Calculated properties

La3Mg2Au2Si4 (space group Immm) / DFT (r2SCAN) / unit cell volume 497.0 Å³ / number of atoms in the cell 22 / volume per atom 22.59 Å³
Ba17Cr12RhS36 (space group P1) / hybrid DFT (HSE06) / unit cell volume 1560 Å³ / number of atoms in the cell 66
K2PdAs (space group Cmcm) / r2SCAN+rVV10 / unit cell volume 434.4 Å³ / number of atoms in the cell 16
HfHgCu4 (space group F-43m) / WC / cell volume V (Z = 4) 326.6 Å³
Ta3MoNi2 (space group Fmm2) / DFT (r2SCAN) / unit-cell volume 361.4 Å³ / number of atoms in the cell 24
HfTaCSb (space group P-6m2) / HSE03+SOC / volume of the conventional unit cell (8 atoms) 131.1 Å³
Sn2STe (space group Pmc21) / DFT (r2SCAN) / unit cell volume 241.5 Å³ / number of formula units Z 2
LiCoFe4O8 (space group R3m) / DFT (r2SCAN) / cell volume (hexagonal axes, 42 atoms) 411.2 Å³ / volume per atom 9.790 Å³
LaNb7O19 (space group P321) / DFT (r2SCAN) / conventional cell volume (Z = 2) 681.5 Å³
CoGa2VTe6 (space group C2) / r2SCAN+rVV10 / unit cell volume (20 atoms) 524.2 Å³
CaSn2S3 (space group P-3m1) / DFT (PBEsol) / volume of the conventional unit cell (6 atoms) 141.8 Å³ / volume per atom 23.63 Å³
NbNi2Pd (space group Pmmn) / DFT (r2SCAN) / unit cell volume (Z = 2) 105.4 Å³